Calculated properties

Ga₄TeSe₂S (space group Cm)
functional: SevenNet-0+D3(BJ) (machine-learned potential)
volume of the unit cell: 403.9 Å³
number of formula units Z: 2
volume per atom: 25.25 Å³

Ba2Sc2Au2Te5Se (space group Pm)
functional: PET-MAD-S 1.6 (machine-learned potential)
conventional cell volume: 366.2 Å³
number of formula units Z: 1

K₂Si₄O₉ (space group I-4)
functional: r²SCAN
volume of the conventional unit cell (120 atoms): 2094 Å³

GaB6 (space group R-3m)
functional: r²SCAN
unit-cell volume (hexagonal axes): 406.6 Å³
number of formula units Z: 6

Cd2MgZnTe4 (space group C2)
functional: PET-OMat-S (machine-learned potential)
conventional cell volume: 545.1 Å³
number of atoms in the cell: 16

MnZnSi (space group P4/nmm)
functional: GGA-PBEsol
remark: not the ground state
unit cell volume (Z = 2): 79.65 Å³

Zr₂TiSe₆ (space group P-3m1)
functional: DFT-LDA
volume of the unit cell: 181.2 Å³
number of atoms in the cell: 9

In₄Ga₂Te₃Se₃ (space group P3m1)
functional: rev-vdW-DF2
unit-cell volume (12 atoms): 373.7 Å³

K₂BaO₂ (space group I-42d)
functional: r²SCAN
conventional cell volume (20 atoms): 488.4 Å³

SrPt₄Ag (space group F-43m)
functional: r²SCAN
unit-cell volume (24 atoms): 444.3 Å³

BaSc₂As₂ (space group I4/mmm)
functional: GGA-PBEsol
unit-cell volume (Z = 2): 257.7 Å³

Mo4SnSTe9 (space group Cm)
functional: r²SCAN+rVV10
unit cell volume (30 atoms): 809.2 Å³